Calculated properties

Task: estimate the r²SCAN+U result for AgC₂FeO₆ [#148].
Answer: vibrational free energy F_vib at T = 50 K 100 meV/atom, vibrational free energy F_vib at T = 100 K 99 meV/atom, vibrational free energy F_vib at T = 200 K 89 meV/atom, vibrational free energy F_vib at T = 298 K 74 meV/atom, vibrational free energy F_vib at T = 600 K -4 meV/atom and vibrational free energy F_vib at T = 1000 K -157 meV/atom

Task: estimate the r²SCAN result for Ni₂Pt₆Sn [#12].
Answer: Ni 3d PDOS at EF (states/eV/Ni atom) 1.26, Pt 5d PDOS at EF (states/eV/Pt atom) 0.66, Sn 5s PDOS at EF (states/eV/Sn atom) 0.067 and Sn 5p PDOS at EF (states/eV/Sn atom) 0.16

Task: estimate the r²SCAN result for Cu₅Pt₂ [#12].
Answer: average interband ε₂ between 800 and 2500 nm 37

Q: What does r²SCAN+rVV10 give for C₈H₁₂Ag₂FeN₄O₂S₂ [#14]?
A: The shortest C–H distance is 1.09 Å, the shortest C–N distance is 1.16 Å, the shortest O–S distance is 1.54 Å, the shortest Fe–N distance is 1.89 Å and the shortest Ag–C distance is 2.03 Å.

Task: estimate the r²SCAN+rVV10 result for SrB2Se6 [Cmc21].
Answer: average atomic basin volume of strontium from Bader analysis 20.8 Å^3, average atomic basin volume of boron from Bader analysis 6.3 Å^3 and average atomic basin volume of selenium from Bader analysis 31.2 Å^3

Q: What does r²SCAN+rVV10 give for amorphous Si95Al5 oxynitride with 24% N (remark: a learned potential made the glass)?
A: The harmonic phonon specific heat at 100 K is 0.229 J/(g K), the harmonic phonon specific heat at 150 K is 0.382 J/(g K), the harmonic phonon specific heat at 200 K is 0.514 J/(g K), the harmonic phonon specific heat at 250 K is 0.627 J/(g K), the harmonic phonon specific heat at 300 K is 0.722 J/(g K) and the harmonic phonon specific heat at 400 K is 0.869 J/(g K).

Task: estimate the r²SCAN+U+rVV10 result for Br₆K₂NaV [#225].
Answer: electron band mass 11.00 m_e

Q: What does r²SCAN give for AlPt₅Ti₄ [#123]?
A: The shortest Ti–Pt distance is 2.72 Å, the shortest Pt–Al distance is 2.74 Å and the shortest Ti–Ti bond length is 2.74 Å.